A sulfur monovacancy in beta-mercury sulfide (space group F-43m, #216) was studied in hybrid DFT (HSE06) (remark: further charges may be stable), where its transition level above valence band (+2/+1) equals 0.38 eV, its transition level below conduction band (+2/+1) equals 0.01 eV, its transition level above valence band (+1/0) equals 0.39 eV and its transition level below conduction band (+1/0) equals 0.00 eV.

Bromine replacing selenium in GeSe2 (germanium diselenide) (space group Fdd2, #43) (site 16b at 0.09 0.23 0.09) was studied in hybrid DFT (HSE06), where its transition level above valence band (+1/0) equals 1.45 eV, its transition level below conduction band (+1/0) equals 1.04 eV, its transition level above valence band (0/-1) equals 1.55 eV and its transition level below conduction band (0/-1) equals 0.93 eV.